Compound; Space group; Theory; Remark; Result
Cs2NaAsCl6; Fm-3m; PBEsol; -; cell volume V (Z = 4) 1136 Å³
LiO (lithium peroxide); Pnma; r2SCAN; -; "cell volume V (16 atoms) 128.7 Å³; volume per atom 8.045 Å³"
NaAsF6 (sodium hexafluoroarsenate); Fm-3m; PBE; -; "unit cell volume 550.3 Å³; number of formula units Z 4"
Cu2Zn3O5; Imm2; r2SCAN; -; "unit-cell volume 233.2 Å³; number of formula units Z 2"
Ge2 Ta1 Ti1 V2; P4mm; PBEsol; -; volume of the conventional unit cell (6 atoms) 88.62 Å³
Al2S3 (aluminum sulfide); R-3c; PET-OMat-S (machine-learned potential); -; "unit-cell volume (hexagonal axes) 526.1 Å³; number of atoms in the cell 30; volume per atom 17.54 Å³"
Rb2PdTeS; Imm2; rev-vdW-DF2; -; "cell volume V (Z = 2) 304.7 Å³; volume per atom 30.47 Å³"
Ga1 Li1 Pt1 Rh1; F-43m; r2SCAN; -; volume of the conventional unit cell (16 atoms) 208.5 Å³
ZrNi5Pt6; Cmmm; r2SCAN; -; "volume of the unit cell 333.4 Å³; number of formula units Z 2; volume per atom 13.89 Å³"
Fe1 Ga5 La1; P4/mmm; r2SCAN; "not the ground state; doubtful"; "unit cell volume 130.2 Å³; number of formula units Z 1"
Mo1 Nb3 W1; C2/m; r2SCAN; -; unit-cell volume (Z = 4) 339.8 Å³
Ge2 Mg1 N4 Sn1; Cm; PET-MAD-S 1.6 (machine-learned potential); -; "cell volume V (Z = 2) 213.4 Å³; volume per atom 13.33 Å³"
K2 O8 Pb1 Se2; R-3m; r²SCAN-L; -; "volume of the conventional unit cell (hexagonal axes) 597.2 Å³; number of atoms in the cell 39"
cubic indium nitride; -; LDA; -; "unit cell volume (8 atoms) 121.0 Å³; volume per atom 15.13 Å³"
Co1 Na4 S4; P-421c; r2SCAN; -; "conventional cell volume (18 atoms) 398.2 Å³; volume per atom 22.12 Å³"
Cd3 K2 P4 Sn1; Cm; PBEsol; -; volume of the conventional unit cell (20 atoms) 505.9 Å³
Ge1 O4 Si1; P63mc; LDA; -; "unit-cell volume 221.8 Å³; number of formula units Z 2"
N3 Nb1 Ta1 Ti1; C2/m; PBEsol; -; cell volume V (Z = 4) 242.7 Å³
P1 Rb1 Se6; Pca21; HSE06+D3; -; "cell volume 865.9 Å³; number of atoms in the cell 32"
Al1 S1 Si1; R-3m; rVV10; -; "unit cell volume (hexagonal axes) 394.2 Å³; number of atoms in the cell 18"
Ni29 Pr7 Ru6; P-6; r2SCAN; -; "unit cell volume (Z = 1) 610.3 Å³; volume per atom 14.53 Å³"
Ta2Se8I; I422; PET-OMat-S (machine-learned potential); -; "conventional cell volume 1250 Å³; number of formula units Z 4"
antifluorite lithium sulfide; -; PBE; -; "conventional cell volume 187.8 Å³; number of atoms in the cell 12"
MgTi3C; Pm-3m; r2SCAN; -; "unit cell volume 76.60 Å³; number of atoms in the cell 5"
Rb3Mo2I9; R3m; r²SCAN+rVV10; -; "cell volume (hexagonal axes) 1651 Å³; number of formula units Z 3; volume per atom 39.31 Å³"
Cs1 La1 Te3 Zn1; Cmcm; r2SCAN; -; "cell volume 954.0 Å³; number of atoms in the cell 24"
S2 Sc3 Se1; Cmcm; r2SCAN; -; "conventional cell volume 453.2 Å³; number of atoms in the cell 24"
Ca5 S6 Sr1; C2/m; PBEsol; -; cell volume (Z = 2) 553.4 Å³
Sc2GaN3; I4/mmm; PBEsol; -; "unit cell volume 128.0 Å³; number of formula units Z 2"
Nb2 S9; C2; HSEsol; -; "unit cell volume 611.4 Å³; number of formula units Z 2"
Ag4 Mg2 Sr1; I4/mmm; r2SCAN; -; "volume of the unit cell 298.0 Å³; number of formula units Z 2"
Be2 H8 K2 Sr1; R-3m; r²SCAN+rVV10; -; "conventional cell volume (hexagonal axes) 474.2 Å³; number of atoms in the cell 39"